DFT results

r²SCAN+rVV10 gives AgHg2GaSe4 (silver mercury gallium selenide) in I-42m, No. 121 a principal EFG component Vzz at the Se site of -13.1 ×10²¹ V/m² and an EFG asymmetry parameter η at the Se site of 0.67. r2SCAN meta-GGA gives La4FeIn intermetallic in Immm, No. 71 a principal EFG component Vzz at the Fe site of -2.05 ×10²¹ V/m², an EFG asymmetry parameter η at the Fe site of 0.91, a principal EFG component Vzz at the In site of -3.01 ×10²¹ V/m², an EFG asymmetry parameter η at the In site of 0.09, an absolute value of eQV_zz/h at the indium nucleus of 56.2 MHz and a highest In NQR frequency of 9.35 MHz. r²SCAN+rVV10 predicts that HgZrSe2 in R-3m has a principal EFG component Vzz at the Zr site of -2.55 ×10²¹ V/m², an EFG asymmetry parameter η at the Zr site of 0.00, an absolute value of eQV_zz/h at the zirconium nucleus of 10.9 MHz, a highest Zr NQR frequency of 3.26 MHz, a principal EFG component Vzz at the Se site of 2.10 ×10²¹ V/m² and an EFG asymmetry parameter η at the Se site of 0.00. r²SCAN+U predicts that BaNiF5 (barium nickel fluoride) in Immm, No. 71 has a principal EFG component Vzz at the Ba site of -5.50 ×10²¹ V/m², an EFG asymmetry parameter η at the Ba site of 0.82, an absolute value of eQV_zz/h at the barium nucleus of 31.4 MHz, a highest Ba NQR frequency of 17.4 MHz, a principal EFG component Vzz at the Ni site of -4.50 ×10²¹ V/m² and an EFG asymmetry parameter η at the Ni site of 0.01. r2SCAN meta-GGA predicts that V6FeCo in P4/mmm has a principal EFG component Vzz at the Fe site of -0.52 ×10²¹ V/m², an EFG asymmetry parameter η at the Fe site of 0.00, a principal EFG component Vzz at the Co site of -0.57 ×10²¹ V/m², an EFG asymmetry parameter η at the Co site of 0.00, an absolute value of eQV_zz/h at the cobalt nucleus of 5.81 MHz and a highest Co NQR frequency of 1.25 MHz. r²SCAN+rVV10 predicts that C7H8BrNO2 in P2_1/c, No. 14 has a principal EFG component Vzz at the N site of 2.74 ×10²¹ V/m², an EFG asymmetry parameter η at the N site of 0.48, an absolute value of eQV_zz/h at the nitrogen nucleus of 1.35 MHz, a highest N NQR frequency of 1.18 MHz, a principal EFG component Vzz at the Br site of -4.98 ×10²¹ V/m² and an EFG asymmetry parameter η at the Br site of 0.40. r²SCAN+rVV10 gives Tl5AsSe4Br2 in Amm2, No. 38 a principal EFG component Vzz at the As site of 2.13 ×10²¹ V/m², an EFG asymmetry parameter η at the As site of 0.71, an absolute value of eQV_zz/h at the arsenic nucleus of 16.0 MHz, a highest As NQR frequency of 8.64 MHz, a principal EFG component Vzz at the Br site of -7.36 ×10²¹ V/m² and an EFG asymmetry parameter η at the Br site of 0.11. r2SCAN meta-GGA gives Ti5FeCo6 intermetallic in Immm, No. 71 a principal EFG component Vzz at the Fe site of -0.27 ×10²¹ V/m² and an EFG asymmetry parameter η at the Fe site of 0.00. r2SCAN meta-GGA predicts that CaAu4Cd2 in I4/mmm has a principal EFG component Vzz at the Ca site of 0.47 ×10²¹ V/m², an EFG asymmetry parameter η at the Ca site of 0.00, an absolute value of eQV_zz/h at the calcium nucleus of 0.466 MHz, a highest Ca NQR frequency of 0.100 MHz and an EFG asymmetry parameter η at the Cd site of 0.00. r²SCAN+rVV10 predicts that La6RuI10 (lanthanum ruthenium iodide) in P-1, No. 2 has a principal EFG component Vzz at the Ru site of 33.0 ×10²¹ V/m², an EFG asymmetry parameter η at the Ru site of 0.05, an absolute value of eQV_zz/h at the ruthenium nucleus of 367 MHz and a highest Ru NQR frequency of 110 MHz. r²SCAN+rVV10 predicts that C18H14ClNO3 in P2_1, No. 4 has a principal EFG component Vzz at the N site of -7.49 ×10²¹ V/m², an EFG asymmetry parameter η at the N site of 0.11, an absolute value of eQV_zz/h at the nitrogen nucleus of 3.70 MHz, a highest N NQR frequency of 2.88 MHz, a principal EFG component Vzz at the Cl site of 35.4 ×10²¹ V/m² and an EFG asymmetry parameter η at the Cl site of 0.15. r2SCAN meta-GGA predicts that Y3Pd7Ag2 intermetallic in R-3m, No. 166 has a principal EFG component Vzz at the Ag site of -10.6 ×10²¹ V/m² and an EFG asymmetry parameter η at the Ag site of 0.00. r²SCAN+rVV10 gives Rb2IrBr2Cl4 in I4/mmm, No. 139 a principal EFG component Vzz at the Rb site of -0.07 ×10²¹ V/m², an absolute value of eQV_zz/h at the rubidium nucleus of 0.211 MHz, a highest Rb NQR frequency of 0.105 MHz, a principal EFG component Vzz at the Br site of 41.6 ×10²¹ V/m² and an EFG asymmetry parameter η at the Br site of 0.00. r2SCAN meta-GGA predicts that TiMoIr6 intermetallic in P-6m2, No. 187 has a principal EFG component Vzz at the Ti site of -1.42 ×10²¹ V/m², an EFG asymmetry parameter η at the Ti site of 0.00, an absolute value of eQV_zz/h at the titanium nucleus of 8.49 MHz, a highest Ti NQR frequency of 1.82 MHz, a principal EFG component Vzz at the Mo site of -2.80 ×10²¹ V/m² and an EFG asymmetry parameter η at the Mo site of 0.00. r2SCAN meta-GGA gives FrK2CoO2 (francium potassium cobalt oxide) in I4/mmm, No. 139 a principal EFG component Vzz at the Co site of 4.85 ×10²¹ V/m², an EFG asymmetry parameter η at the Co site of 0.00, an absolute value of eQV_zz/h at the cobalt nucleus of 49.3 MHz, a highest Co NQR frequency of 10.6 MHz, a principal EFG component Vzz at the O site of 0.56 ×10²¹ V/m² and an EFG asymmetry parameter η at the O site of 0.04. r2SCAN meta-GGA predicts that BaLa2FeS5 in I4/mcm has a principal EFG component Vzz at the Ba site of -3.97 ×10²¹ V/m², an EFG asymmetry parameter η at the Ba site of 0.00, an absolute value of eQV_zz/h at the barium nucleus of 22.6 MHz, a highest Ba NQR frequency of 11.3 MHz, a principal EFG component Vzz at the La site of -3.52 ×10²¹ V/m² and an EFG asymmetry parameter η at the La site of 0.73. r2SCAN meta-GGA gives FePd2Ag intermetallic in R3m, No. 160 a principal EFG component Vzz at the Fe site of -0.76 ×10²¹ V/m², an EFG asymmetry parameter η at the Fe site of 0.00, a principal EFG component Vzz at the Ag site of -1.12 ×10²¹ V/m² and an EFG asymmetry parameter η at the Ag site of 0.00. r2SCAN meta-GGA predicts that Ba6Ag2N (barium silver nitride) in P2_1/c, No. 14 has a principal EFG component Vzz at the N site of 0.51 ×10²¹ V/m², an EFG asymmetry parameter η at the N site of 0.91, an absolute value of eQV_zz/h at the nitrogen nucleus of 0.254 MHz and a highest N NQR frequency of 0.248 MHz. r2SCAN meta-GGA predicts that Zr5Pd in P4/mmm has a principal EFG component Vzz at the Pd site of -5.02 ×10²¹ V/m², an EFG asymmetry parameter η at the Pd site of 0.00, an absolute value of eQV_zz/h at the palladium nucleus of 80.0 MHz and a highest Pd NQR frequency of 24.0 MHz. r²SCAN+rVV10 gives C4H6ON2S2 in P-1 a principal EFG component Vzz at the O site of 16.5 ×10²¹ V/m², an EFG asymmetry parameter η at the O site of 0.62, an absolute value of eQV_zz/h at the oxygen nucleus of 10.2 MHz and a highest O NQR frequency of 2.89 MHz. r2SCAN meta-GGA gives Ca2Ga3Si (calcium gallium silicide) in Cm, No. 8 a principal EFG component Vzz at the Si site of 2.04 ×10²¹ V/m² and an EFG asymmetry parameter η at the Si site of 0.62. r2SCAN meta-GGA gives NbVMo2 intermetallic in Pmma, No. 51 a principal EFG component Vzz at the Nb site of -1.18 ×10²¹ V/m², an EFG asymmetry parameter η at the Nb site of 0.19, an absolute value of eQV_zz/h at the niobium nucleus of 9.10 MHz and a highest Nb NQR frequency of 1.51 MHz. r²SCAN+U gives Ba3Fe2Ta6O21 (barium iron tantalum oxide) in C2/c, No. 15 a principal EFG component Vzz at the Fe site of 1.67 ×10²¹ V/m² and an EFG asymmetry parameter η at the Fe site of 0.72. r2SCAN meta-GGA predicts that MgPd3Au2 intermetallic in P-62m, No. 189 has a principal EFG component Vzz at the Mg site of -0.27 ×10²¹ V/m², an EFG asymmetry parameter η at the Mg site of 0.00, an absolute value of eQV_zz/h at the magnesium nucleus of 1.28 MHz, a highest Mg NQR frequency of 0.384 MHz and a principal EFG component Vzz at the Pd site of 1.14 ×10²¹ V/m². r²SCAN+rVV10 predicts that KGdSiS4 in P21 has a principal EFG component Vzz at the K site of 0.89 ×10²¹ V/m², an EFG asymmetry parameter η at the K site of 0.36, an absolute value of eQV_zz/h at the potassium nucleus of 1.30 MHz, a highest K NQR frequency of 0.666 MHz, a principal EFG component Vzz at the Gd site of -7.78 ×10²¹ V/m² and an EFG asymmetry parameter η at the Gd site of 0.92. r2SCAN meta-GGA predicts that NiCu2Zn9 intermetallic in P-1, No. 2 has a principal EFG component Vzz at the Cu site of -0.99 ×10²¹ V/m², an EFG asymmetry parameter η at the Cu site of 0.63, an absolute value of eQV_zz/h at the copper nucleus of 5.26 MHz and a highest Cu NQR frequency of 2.80 MHz. r2SCAN meta-GGA gives Ca2YSbO6 in R3 a principal EFG component Vzz at the Y site of 2.33 ×10²¹ V/m², an EFG asymmetry parameter η at the Y site of 0.00, a principal EFG component Vzz at the Sb site of 0.71 ×10²¹ V/m², an EFG asymmetry parameter η at the Sb site of 0.00, an absolute value of eQV_zz/h at the antimony nucleus of 9.30 MHz and a highest Sb NQR frequency of 2.79 MHz. r2SCAN meta-GGA predicts that La2RuAu3Al4 intermetallic in P-4m2, No. 115 has a principal EFG component Vzz at the La site of 3.54 ×10²¹ V/m², an EFG asymmetry parameter η at the La site of 0.06, an absolute value of eQV_zz/h at the lanthanum nucleus of 17.6 MHz, a highest La NQR frequency of 3.77 MHz and an EFG asymmetry parameter η at the Ru site of 0.00. r2SCAN meta-GGA predicts that Nb4ZnSnC2 (niobium zinc tin carbide) in P-6m2, No. 187 has a principal EFG component Vzz at the Zn site of -8.71 ×10²¹ V/m², an EFG asymmetry parameter η at the Zn site of 0.00, an absolute value of eQV_zz/h at the zinc nucleus of 25.7 MHz, a highest Zn NQR frequency of 7.71 MHz, a principal EFG component Vzz at the Sn site of -25.9 ×10²¹ V/m² and an EFG asymmetry parameter η at the Sn site of 0.00. r2SCAN meta-GGA predicts that La2Ni8RhAl in Cmmm has a principal EFG component Vzz at the Al site of 2.74 ×10²¹ V/m², an EFG asymmetry parameter η at the Al site of 0.79, an absolute value of eQV_zz/h at the aluminum nucleus of 9.70 MHz and a highest Al NQR frequency of 2.65 MHz. r2SCAN meta-GGA gives Ca2Au6Sn intermetallic in P-3m1, No. 164 a principal EFG component Vzz at the Ca site of -1.48 ×10²¹ V/m², an EFG asymmetry parameter η at the Ca site of 0.00, an absolute value of eQV_zz/h at the calcium nucleus of 1.46 MHz, a highest Ca NQR frequency of 0.312 MHz, a principal EFG component Vzz at the Sn site of 1.44 ×10²¹ V/m² and an EFG asymmetry parameter η at the Sn site of 0.00. r2SCAN meta-GGA gives YCo2In5 intermetallic in Immm, No. 71 a principal EFG component Vzz at the Y site of 7.96 ×10²¹ V/m², an EFG asymmetry parameter η at the Y site of 0.05, a principal EFG component Vzz at the Co site of 7.18 ×10²¹ V/m², an EFG asymmetry parameter η at the Co site of 0.21, an absolute value of eQV_zz/h at the cobalt nucleus of 72.9 MHz and a highest Co NQR frequency of 15.6 MHz.